Computed values

Cd2SeS (P3m1) / r2SCAN+rVV10 / zz component of the Se electric-field-gradient tensor in its principal axis system: 2.63 ×10²¹ V/m² / EFG asymmetry parameter η at the Se site: 0.00 / zz component of the S electric-field-gradient tensor in its principal axis system: -0.90 ×10²¹ V/m² / EFG asymmetry parameter η at the S site: 0.00 / magnitude of the S quadrupole coupling constant: 1.51 MHz / maximum sulfur nuclear quadrupole resonance (NQR) frequency: 0.757 MHz
K2BaPuF8 (I-4m2) / r2SCAN+U / zz component of the Ba electric-field-gradient tensor in its principal axis system: -4.66 ×10²¹ V/m² / EFG asymmetry parameter η at the Ba site: 0.48 / magnitude of the Ba quadrupole coupling constant: 26.6 MHz / maximum barium nuclear quadrupole resonance (NQR) frequency: 13.8 MHz / zz component of the F electric-field-gradient tensor in its principal axis system: 5.22 ×10²¹ V/m² / EFG asymmetry parameter η at the F site: 0.04
Ti3Ta2Co2 (C2/m) / r²SCAN / zz component of the Ta electric-field-gradient tensor in its principal axis system: -12.2 ×10²¹ V/m² / EFG asymmetry parameter η at the Ta site: 0.60 / magnitude of the Ta quadrupole coupling constant: 932 MHz / maximum tantalum nuclear quadrupole resonance (NQR) frequency: 192 MHz / zz component of the Co electric-field-gradient tensor in its principal axis system: -4.99 ×10²¹ V/m² / EFG asymmetry parameter η at the Co site: 1
LiAuAl (P63/mmc, #194) / r²SCAN / zz component of the Li electric-field-gradient tensor in its principal axis system: 0.01 ×10²¹ V/m² / zz component of the Al electric-field-gradient tensor in its principal axis system: 2.04 ×10²¹ V/m² / EFG asymmetry parameter η at the Al site: 0.00 / magnitude of the Al quadrupole coupling constant: 7.24 MHz / maximum aluminum nuclear quadrupole resonance (NQR) frequency: 2.17 MHz
Ti3CrCo2 (P4/mmm, #123) / r²SCAN / zz component of the Cr electric-field-gradient tensor in its principal axis system: 3.49 ×10²¹ V/m² / EFG asymmetry parameter η at the Cr site: 0.00 / magnitude of the Cr quadrupole coupling constant: 12.6 MHz / maximum chromium nuclear quadrupole resonance (NQR) frequency: 6.32 MHz / zz component of the Co electric-field-gradient tensor in its principal axis system: -1.58 ×10²¹ V/m² / EFG asymmetry parameter η at the Co site: 0.00
MgMnO4 (C2221) / r2SCAN+U / zz component of the Mg electric-field-gradient tensor in its principal axis system: -0.43 ×10²¹ V/m² / EFG asymmetry parameter η at the Mg site: 0.94 / magnitude of the Mg quadrupole coupling constant: 2.09 MHz / maximum magnesium nuclear quadrupole resonance (NQR) frequency: 0.558 MHz / zz component of the Mn electric-field-gradient tensor in its principal axis system: 5.68 ×10²¹ V/m² / EFG asymmetry parameter η at the Mn site: 0.84
Na2Li3TlI6 (C2/m, #12) / r2SCAN+rVV10 / zz component of the Na electric-field-gradient tensor in its principal axis system: -0.174 ×10²¹ V/m² / EFG asymmetry parameter η at the Na site: 0.54 / magnitude of the Na quadrupole coupling constant: 0.437 MHz / maximum sodium nuclear quadrupole resonance (NQR) frequency: 0.229 MHz / zz component of the Tl electric-field-gradient tensor in its principal axis system: -2.79 ×10²¹ V/m² / EFG asymmetry parameter η at the Tl site: 0.89
Y3Pd2AuIn3 (P-62m, #189) / r²SCAN / zz component of the Y electric-field-gradient tensor in its principal axis system: 2.94 ×10²¹ V/m² / EFG asymmetry parameter η at the Y site: 0.43 / zz component of the Pd electric-field-gradient tensor in its principal axis system: 16.6 ×10²¹ V/m² / EFG asymmetry parameter η at the Pd site: 0.00 / magnitude of the Pd quadrupole coupling constant: 264 MHz / maximum palladium nuclear quadrupole resonance (NQR) frequency: 79.3 MHz